{"formula": "RhCo3P", "sg": "Pm-3m", "xc": "r²SCAN", "electronic density of states near the Fermi level (within about 0.2 eV) [states/eV per atom]": 1.409, "spin polarization ratio near the Fermi energy [%]": -81.01, "second-order elastic constant C11 [GPa]": 287.5, "second-order elastic constant C12 [GPa]": 66.38, "second-order elastic constant C44 [GPa]": -44.61, "largest single-site spin moment (m_max) [μ_B]": 1.647}
{"formula": "CrV₂MoN₄", "sg": "P-3m1", "case": "biaxially strained by +2% in the (0001) plane", "xc": "SCAN+rVV10", "electronic density of states near the Fermi level (within about 0.2 eV) [states/eV per atom]": 0.363, "strain energy [meV per atom]": 15.86, "average in-plane stress (tensile positive) [GPa]": 14.18}
{"formula": "CaIrRhO₆", "sg": "P312", "xc": "GGA-PBEsol", "electronic density of states near the Fermi level (within about 0.2 eV) [states/eV per atom]": 0.732, "spin polarization ratio near the Fermi energy [%]": 58.33, "Hill shear modulus [GPa]": 42.04, "VRH-averaged elastic modulus E [GPa]": 111.0, "second-order elastic constant C11 [GPa]": 220.2, "second-order elastic constant C12 [GPa]": 128.6}
{"formula": "CaMg2Cu2", "sg": "I4/mmm", "xc": "MS2", "electronic density of states near the Fermi level (within about 0.2 eV) [states/eV per atom]": 0.459}
{"formula": "CdNbPt₂", "sg": "P4/mmm", "xc": "HSE", "electronic density of states near the Fermi level (within about 0.2 eV) [states/eV per atom]": 0.291, "Hill shear modulus [GPa]": 84.95, "VRH-averaged elastic modulus E [GPa]": 221.1, "second-order elastic constant C11 [GPa]": 336.8, "second-order elastic constant C12 [GPa]": 90.18, "second-order elastic constant C13 [GPa]": 133.0}
{"formula": "Fe2Pd2Ni5", "sg": "C2/m", "case": "-1.5% biaxial strain in the (010) plane", "xc": "GGA-PBEsol", "electronic density of states near the Fermi level (within about 0.2 eV) [states/eV per atom]": 0.810, "spin polarization ratio near the Fermi energy [%]": -60.69, "largest single-site spin moment (m_max) [μ_B]": 2.866, "strain energy [meV per atom]": 3.858, "average in-plane stress (tensile positive) [GPa]": -3.701}
{"formula": "Nb₂Co₃Cu", "sg": "R-3m", "case": "biaxially strained by -2% in the (10-10) plane", "xc": "HSE", "electronic density of states near the Fermi level (within about 0.2 eV) [states/eV per atom]": 0.549, "strain energy [meV per atom]": 14.76, "average in-plane stress (tensile positive) [GPa]": -9.533}
{"formula": "InP₃Sb₄", "sg": "Cm", "case": "using the InB₃Sb₄ cell parameters", "xc": "r²SCAN+D4+SOC", "electronic density of states near the Fermi level (within about 0.2 eV) [states/eV per atom]": 0.418}
{"formula": "NiSnBi(11-20)", "sg": "R-3m", "case": "film 8.5 angstroms in thickness", "xc": "HSE", "remark": "doubtful", "electronic density of states near the Fermi level (within about 0.2 eV) [states/eV per atom]": 0.329}
{"formula": "CoPtPdNi", "sg": "P2/m", "xc": "WC", "electronic density of states near the Fermi level (within about 0.2 eV) [states/eV per atom]": 1.337, "Fermi velocity averaged over the Fermi surface [10⁵ m/s]": 2.663, "spin polarization ratio near the Fermi energy [%]": -71.32, "largest single-site spin moment (m_max) [μ_B]": 1.999}
{"formula": "WTi5N3", "sg": "P3m1", "case": "on the lattice of WMo5N3", "xc": "GGA-PBEsol", "electronic density of states near the Fermi level (within about 0.2 eV) [states/eV per atom]": 0.892}
{"formula": "YCu", "sg": "Cmcm", "case": "using the YAu cell parameters", "xc": "r²SCAN+SOC", "electronic density of states near the Fermi level (within about 0.2 eV) [states/eV per atom]": 0.826, "Fermi velocity averaged over the Fermi surface [10⁵ m/s]": 3.158}
{"formula": "strontium copper tungstate", "sg": "I4/m", "case": "biaxially strained by -0.75% in the (100) plane", "xc": "r²SCAN", "electronic density of states near the Fermi level (within about 0.2 eV) [states/eV per atom]": 0.292, "strain energy [meV per atom]": 1.252, "average in-plane stress (tensile positive) [GPa]": -1.879}
{"formula": "SrNiAuGa", "sg": "R3m", "xc": "GGA-PBEsol", "electronic density of states near the Fermi level (within about 0.2 eV) [states/eV per atom]": 0.518, "Fermi velocity averaged over the Fermi surface [10⁵ m/s]": 6.080, "Hill shear modulus [GPa]": 27.68, "VRH-averaged elastic modulus E [GPa]": 72.62, "second-order elastic constant C11 [GPa]": 131.9, "second-order elastic constant C12 [GPa]": 58.21}
{"formula": "marcasite-type nickel diselenide(100)", "case": "film 7.3 angstroms in thickness", "xc": "r²SCAN", "electronic density of states near the Fermi level (within about 0.2 eV) [states/eV per atom]": 0.816}
{"formula": "W₂Mo(001)", "sg": "Cmcm", "case": "film 4.5 angstroms in thickness", "xc": "GGA-PBEsol", "remark": "doubtful", "electronic density of states near the Fermi level (within about 0.2 eV) [states/eV per atom]": 0.947}